DFT results

PET-OMat-S (machine-learned potential) run on sodium thallium arsenide Na₂TlAs (space group P2₁/m, #11) finished: volume of the conventional unit cell (Z = 2) = 218.8 Å³
r2SCAN meta-GGA run on titanium niobium carbide TiNbC (space group R3m, #160) finished: cell volume V (hexagonal axes) = 123.0 Å³, number of formula units Z = 3